Calculated properties

crystal, functional, remark, result
P42/mnm MoO2(101) on Fm-3m SrCl2(111), r2SCAN+rVV10, this method failed a lab check: work of separation, work of separation W_sep 0.778 J/m^2
film of cubic CoAl(110) on tetragonal Ga2AsP(100) [zincblende (110)], r2SCAN+rVV10, this method failed a lab check: work of separation, work of separation W_sep 2.16 J/m^2
film of cubic CdS(110) on rhombohedral BaTiO3(11-20), r2SCAN+rVV10, -, work of separation W_sep 1.15 J/m^2; shortest film–substrate distance 2.54 Å; interface dipole 1.00 eV
film of rock-salt KI(100) on rhombohedral GaBO3(10-14), r2SCAN+rVV10, -, work of separation W_sep 0.261 J/m^2; shortest film–substrate distance 2.99 Å; interface dipole -0.331 eV
film of zinc-blende ZnTe(110) on orthorhombic BaCl2(100), r2SCAN+rVV10, -, work of separation W_sep 0.42 J/m^2; shortest film–substrate distance 2.44 Å; interface dipole 0.60 eV
film of trigonal Co2AlSi2(0001) on cubic CoSi2(111), r2SCAN+rVV10, -, work of separation W_sep 3.90 J/m^2; shortest film–substrate distance 2.25 Å; contact potential difference Φ(Co2AlSi2) − Φ(CoSi2) -0.321 eV
Tl(0001) coating on Ta-terminated Ta2N(10−11) (ε-Fe2N type), r2SCAN+rVV10, -, work of separation W_sep 2.39 J/m^2; work of adhesion (capped at twice the metal surface energy) 0.938 J/m^2; wetting angle 0 degrees; equilibrium interfacial distance d_0 1.70 Å
film of tetragonal CuInSe2(110) on cubic CdS(110), r2SCAN+rVV10, -, work of separation W_sep 1.10 J/m^2; shortest film–substrate distance 2.26 Å; interface dipole -0.00537 eV
Ag(111) coating on Sr-terminated SrHfO3(010) (orthorhombic perovskite type), r2SCAN+rVV10, this method failed a lab check: a work of adhesion's change between two substrates, work of separation W_sep 0.71 J/m^2; work of adhesion (capped at twice the metal surface energy) 0.71 J/m^2; wetting angle 115 degrees
film of rhombohedral Bi2GeTe4(0001) on tetragonal WO3(001), r2SCAN+rVV10, -, work of separation W_sep 0.233 J/m^2; shortest film–substrate distance 3.06 Å; interface dipole -1.31 eV
film of cubic NaBr(100) on cubic LaP(100), r2SCAN+rVV10, -, work of separation W_sep 0.800 J/m^2; shortest film–substrate distance 2.96 Å; interface dipole -0.366 eV
P63/mmc NiSb(10-11) on P4/mmm TiAl(110), r2SCAN+rVV10, -, work of separation W_sep 3.20 J/m^2; shortest film–substrate distance 2.43 Å; contact potential difference Φ(NiSb) − Φ(TiAl) 0.26 eV